Q: What does r2SCAN with HSE06 band edges give for H in an interstitial position (Hᵢ) in Ga2 O9 Y4 (P2₁/c) (in the growth that favours it most)?
A: The formation energy for E_F in the middle of the band gap is 0.51 eV.

Task: estimate the r2SCAN with HSE06 band edges result for substitutional Fe on the Si site (FeSi) in 4H-SiC (P6₃mc) (site 2b at 1/3 2/3 0.25, in the growth that favours it most).
Answer: formation energy for E_F in the middle of the band gap 3.16 eV

Q: What does r2SCAN with HSE06 band edges give for H in an interstitial position (Hᵢ) in Mo3 O12 Sc2 (Pbcn) (in the growth that favours it most)?
A: The formation energy for E_F in the middle of the band gap is 0.07 eV.

Task: estimate the r2SCAN with HSE06 band edges result for substitutional Br on the S site (BrS) in In1 S1 (Pnnm) (in the growth that favours it most) (remark: further charges may be stable).
Answer: formation energy for E_F in the middle of the band gap 0.21 eV